crystal, symmetry, system, method, remark, result
Cu1 La3 Se7 Sn1, P63, -, DFT-r2SCAN, signs depend on the cell's orientation, d31 (SHG) 17.7 pm/V; d33 (SHG) -13.2 pm/V
tetragonal perovskite TiSnO3, P4mm, "(100) surface, ending in TiO2 over SnO, from the bulk band edges", DFT-HSE06, -, surface electron affinity χ 2.32 eV
cubic GeTe(100) on hexagonal Al5C3N(0001), -, -, r²SCAN+rVV10 with HSE06 band edges, -, valence band offset Ev(film) − Ev(substrate) 1.03 eV; conduction band offset Ec(film) − Ec(substrate) -0.99 eV
BaGeF4, P4/mmm, -, RPA@r²SCAN, doubtful: it includes the strain energy of another functional's geometry, E_form -2.89 eV atom⁻¹
CsCl-type RuGa, -, under biaxial strain of -1.5% in the (001) plane, DFT-r2SCAN, doubtful: the result may have an error that comes from the set-up or the analysis, frequency of the lowest Γ-point optical mode (negative values denote imaginary frequencies) 227.4 1/cm
Hf2Ir3In2, R-3m, -, DFT-r2SCAN, -, density of states at the Fermi level with spin-orbit coupling 0.26 per eV per atom
PuSe2 (plutonium diselenide), P4/nmm, -, DFT-r2SCAN, -, density of states at the Fermi level with spin-orbit coupling 0.44 per eV per atom
K3YBi2Te6, C2/m, -, r²SCAN+rVV10 shifted to the HSE06 gap, -, calculated offset of the absorption onset above the band gap 0.20 eV; direct-transition absorption onset at α = 10 × 10⁴ cm⁻¹ 2.54 eV; direct optical absorption coefficient α at λ = 589 nm 0.00 per μm; ideal solar cell efficiency for a 0.5 μm thick absorber with direct absorption only 11.9 %
As4 In2 Mg1 Sn1, I-42m, at 2 gigapascals, PBEsol+D3(BJ), -, calculated smallest valence-to-conduction band gap at the same k-point 0.446 eV
Ge1 La1 S3, P21/c, -, DFT-r2SCAN, -, "r.m.s. amplitude of vibration of sulfur parallel to the a axis at 298 K 0.113 angstrom; r.m.s. amplitude of vibration of sulfur parallel to the b axis at 298 K 0.108 angstrom; u_rms,∥c(S, 298 K) 0.110 angstrom"
Ag(110) contact to 1L MoSe2, -, -, r²SCAN+rVV10, -, unrelaxed W_sep 0.782 J m⁻²; vertical separation dz at the interface 2.59 angstrom; work function Φ of the contact 4.15 eV
C2H7N4SBr, P-1, -, r²SCAN+rVV10, -, E_form -0.31 eV atom⁻¹
Cu2 Mg1 S4 Si1, Pmn21, -, DFT-r2SCAN, -, "frequency of the strongest IR mode 516 1/cm; absolute infrared intensity of the most intense band 545 km/mol; IR intensity summed over all modes 2485 km/mol; ωLO,max 547 1/cm"
MgHfPdCu, F-43m, -, DFT-r2SCAN, -, absorptive part of the interband relative permittivity at 3 eV 10; absorptive part of the interband relative permittivity at 5 eV 7.6
Cl8 Cr1 Na2 Tl1, P2/m, -, r²SCAN+U+rVV10, -, absolute local spin moment on Cr including SOC 2.71 μ_B; total spin magnetic moment with spin-orbit coupling 3.00 μB per formula unit
In3 Ir1 Sr1, P21/m, -, DFT-r2SCAN, -, absorptive part of the interband relative permittivity at 0.5 eV 77; absorptive part of the interband relative permittivity at 0.75 eV 45; absorptive part of the interband relative permittivity at 1 eV 37; absorptive part of the interband relative permittivity at 1.25 eV 28; absorptive part of the interband relative permittivity at 1.5 eV 19; absorptive part of the interband relative permittivity at 2 eV 14
La20Mn8AgC12Sb7, Fm-3m, "double counting: fixed, bands: pbesol, kelvin: 600", PBEsol+DMFT at 600 K with a fixed double counting, -, "smaller of the magnetic-ion shares of the valence and conduction band edge states in DMFT, taken as 0 when no gap exists or a wide band sets it 0.00 %"
scheelite-type silver perrhenate, -, -, DFT-r2SCAN, -, electron density-of-states effective mass 1.9 m0; NC (300 K) 6.7e+19 per cm³; energy offset of the second conduction band from the first 0.16 eV; hole effective mass mp* 3.7 m0; mdh* 13 m0; NV (300 K) 1.1e+21 per cm³
Al1 Co1 Fe1 Ga1, Pmmm, -, DFT-r2SCAN, -, shortest Co–Ga distance 2.49 angstrom; shortest Fe–Al distance 2.49 angstrom
Pb1 S4 Sr3, P4/mmm, with the lattice vectors of BaSr3S4, DFT-r2SCAN, doubtful: two programs disagree under PBEsol, frequency of the lowest Γ-point optical mode (negative values denote imaginary frequencies) -68.88 1/cm
In1 Mg1 O3 Rb1, Cmcm, -, r²SCAN shifted to the HSE06 gap, -, direct-transition absorption onset at α = 1 × 10⁴ cm⁻¹ 3.69 eV; calculated offset of the absorption onset above the band gap 0.11 eV; direct-transition absorption onset at α = 10 × 10⁴ cm⁻¹ 4.86 eV; direct optical absorption coefficient α at λ = 589 nm 0.00 per μm; ideal solar cell efficiency for a 0.5 μm thick absorber with direct absorption only 0.5 %
bixbyite indium(III) oxide, Ia-3, "B substituting for In (BIn), defect on 24d at 0.28, 0, 0.25, under the growth conditions where it forms most easily", r²SCAN with HSE06 band edges, -, formation energy E_f of the defect with charge +3 for a Fermi level at the top of the valence band 0.18 eV; formation energy E_f of the defect with charge +2 for a Fermi level at the top of the valence band 0.74 eV; formation energy E_f of the defect with charge +1 for a Fermi level at the top of the valence band 1.61 eV; formation energy E_f of the defect with charge 0 for a Fermi level at the top of the valence band 2.69 eV
cubic strontium fluoride, Fm-3m, -, DFT-r2SCAN, -, calculated energy gap 7.60 eV
Ag1 Cr1 Pd4, Pmmm, -, DFT-r2SCAN, -, C44 69.9 GPa; C55 31.0 GPa; C66 80.3 GPa